Ba4Co6F19 (space group C2, no. 5) by r²SCAN+U shifted to the HSE06 gap -> theoretical onset above band gap 0.05 eV, onset of direct absorption at 10 per μm 2.09 eV
Cu3Co4Ni5 (space group Pmm2), at 20 GPa by LDA -> density of states within about 0.4 eV of the Fermi level 1.310 states/eV per atom, spin polarisation near the Fermi level -55.93 %, largest spin moment on one atom 1.602 μB
Sn6SiO8 (space group P6_3mc, no. 186), free holes by HSE06 + spin-orbit coupling -> highest power factor over relaxation time (300 K) 15 ×10¹⁰ W/(m K² s), highest power factor over relaxation time (600 K) 15 ×10¹⁰ W/(m K² s), highest power factor over relaxation time (900 K) 15 ×10¹⁰ W/(m K² s)
BaMoON2 (space group C2221), electrons by r²SCAN + spin-orbit coupling (remark: The undoped crystal's own electrons and holes change the coefficient by 10 μV/K or more up to 10¹⁸ per cm³ at 900 K, and the second set's often at heavier doping and lower temperature too. Those values hang on the gap, and on giving electrons and holes the same relaxation time. r2SCAN usually makes a gap too narrow. HSE06 gives these bands a gap of 1.85 eV) -> highest power factor over relaxation time (300 K) 5.6 ×10¹⁰ W/(m K² s), highest power factor over relaxation time (600 K) 13 ×10¹⁰ W/(m K² s), highest power factor over relaxation time (900 K) 22 ×10¹⁰ W/(m K² s)
Ba2Gd(CO3)2F3 (space group Pbcn, no. 60), T = 300 K by r²SCAN -> cubic forces at classical thermal displacements percent of harmonic 14, four phonon percent of heat carrying phonons scattering 17, tunnelling percent of conductivity 21
TiIn2 (space group I41/amd) by r²SCAN -> volume 20.2 Å³/atom
Mn5Fe (space group Cm, no. 8) by r²SCAN+rVV10 -> density of states within about 0.2 eV of the Fermi level 1.164 states/eV per atom
Y3RuIn3Sn2 (space group P-62m) by r²SCAN -> electrons per atom (filled shells, Y 4d) 2.0, band centre from the Fermi level (filled shells, Y 4d) -2.16 eV, electrons per atom (filled shells, Ru 4d) 7.5, band centre from the Fermi level (filled shells, Ru 4d) -1.59 eV, electrons per atom (filled shells, In 5s) 1.1, band centre from the Fermi level (filled shells, In 5s) -6.00 eV
SrGdAgS3 (space group C2/m, no. 12) by r²SCAN -> net magnetic moment 0.00 μB/atom
La8PdGe5 (space group I-4, no. 82) by r²SCAN -> resistivity times mean free path along worst axis 296 ×10⁻¹⁶ Ω m²
Ba2Au3ZnGa4 (space group P-4m2, no. 115) by r²SCAN -> states at the Fermi level per eV per atom of its element (Ba 5d) 0.71, states at the Fermi level per eV per atom of its element (Au 5d) 0.11, states at the Fermi level per eV per atom of its element (Zn 3d) 0.015, states at the Fermi level per eV per atom of its element (Ga 4s) 0.051, states at the Fermi level per eV per atom of its element (Ga 4p) 0.73
Ti2Pd3Sn (space group P-3m1, no. 164) by r²SCAN -> volume 16.4 Å³/atom